DFT results

[LDA] Zr2Pb3Te7 (No. 139): unit cell volume = 770.6 Å³, number of formula units Z = 2
[r2SCAN] Sc2Ni3Pt (R-3m): conventional cell volume (hexagonal axes, Z = 3) = 258.4 Å³
[PBEsol+D3(BJ)] Ga2ZnSe4 (No. 111): unit cell volume = 158.3 Å³, number of atoms in the cell = 7, volume per atom = 22.61 Å³
[SCAN+rVV10] GaAlRh2Li4 (No. 115): unit cell volume = 103.0 Å³, number of formula units Z = 1
[r2SCAN] IrPdCo2Si2 (P4mm): volume of the unit cell = 74.68 Å³, number of formula units Z = 1
[r2SCAN] Sn3SeTe2 (No. 15): volume of the unit cell = 736.0 Å³, number of atoms in the cell = 24
[PBEsol] Pt4CrV (No. 47): unit cell volume = 83.92 Å³, number of atoms in the cell = 6, volume per atom = 13.99 Å³
[EAM (force field)] W3Ti (No. 123): cell volume V = 65.00 Å³, number of atoms in the cell = 4
[AM05] chalcopyrite AlCuSe2: unit-cell volume (16 atoms) = 342.9 Å³
[r2SCAN] cubic Laves phase Co2Sc: cell volume V = 328.8 Å³, number of formula units Z = 8, volume per atom = 13.70 Å³
[PET-OMAD-S (machine-learned potential)] KAgSb2S4 (C2): unit-cell volume = 417.2 Å³, number of formula units Z = 2
[rVV10] Al2ZnS4 (No. 166): conventional cell volume (hexagonal axes) = 433.0 Å³, number of formula units Z = 3
[PET-OMat-S (machine-learned potential)] GeSiO4 (I-4): volume of the conventional unit cell = 191.4 Å³, number of atoms in the cell = 12, volume per atom = 15.95 Å³
[HSE06] AgBi12Ga11O48 (Cmmm): volume of the unit cell (Z = 2) = 1689 Å³, volume per atom = 11.73 Å³
[PBEsol] Ba3Ti2O7 (I4/mmm): cell volume V = 334.8 Å³, number of formula units Z = 2
[r2SCAN] TlCaHfF7 (Cmcm): unit cell volume (Z = 4) = 649.2 Å³